Computed values

According to r2SCAN with HSE06 band edges, YSn3 on AlGaN2(000-1) (remark: this method failed its lab check) has a Schottky barrier Φ_n of 1.69 eV and a Schottky barrier Φ_p of 2.50 eV.

At the HSE06 hybrid DFT level, In3GaP2As2 (Cmm2, No. 35) shows a computed energy gap of 1.00 eV.

At the HSE06 hybrid DFT level, Cu2In2SeSTe2 (C2, No. 5) shows a computed minimum direct band gap of 0.891 eV and an orientationally averaged effective hole mass (harmonic average) of 0.275 m_0.

According to r2SCAN meta-GGA, HfV2Co (P4mm) has an E_f of -0.15 eV atom⁻¹.

At the r2SCAN+rVV10 level, CaIn2P2 (R-3m, No. 166) shows a size of the In NMR quadrupolar coupling C_Q of 195 MHz, a highest pure quadrupole resonance frequency of indium of 32.5 MHz, an electric field gradient (EFG) V_zz at phosphorus nuclei of -2.46 ×10²¹ V/m² and an asymmetry parameter η of the P EFG tensor of 0.00.

According to r2SCAN meta-GGA, Th2Zn17-type Sm2Fe15Al2 (R-3m, No. 166) has a Sm site magnetic moment without 4f moments of -0.36 μ_B and an Al site magnetic moment without 4f moments of -0.14 μ_B.

According to r2SCAN+rVV10, the (100) surface of LaBi (Fm-3m) (ending in LaBi over LaBi) has a surface energy γ of 0.64 J/m².

According to r2SCAN meta-GGA, BaCaAs2O7 (P-1, No. 2) has a C24 of 0.5 GPa, a C25 of 7.7 GPa, a C26 of 3.6 GPa, a C34 of 9.5 GPa, a C35 of -11.6 GPa and a C36 of -1.4 GPa.